Simulation summary

When a two-dimensional structure of ordered WS1.5Te0.5 in Pmn21 (3L) is calculated with PBE+D3(BJ), the cleavage energy E_cl is 0.69 J m-2.
When a sheet of alpha-SnO in P4/nmm (2 layers) is calculated with PBE+D3(BJ), the cleavage energy E_cl is 0.57 J m-2.
We ran PET-OMat-S (machine-learned potential) on a two-dimensional structure of SnNbSeS3 in Pm (2L) (remark: doubtful: it includes the strain energy of another functional's geometry) and found that its cleavage energy E_cl is -0.10 J m-2.
When a two-dimensional structure of GaInSSe in R3m (layer count 1) is calculated with LDA, the cleavage energy E_cl is 0.16 J m-2.